{"compound": "In2SnS", "space_group": "Pmn21, No. 31", "method": "PBEsol", "unit cell volume (8 atoms) [Å³]": 242.2}
{"compound": "NiGa3", "space_group": "P42/mnm, No. 136", "method": "r2SCAN", "unit cell volume [Å³]": 253.2, "number of formula units Z": 4}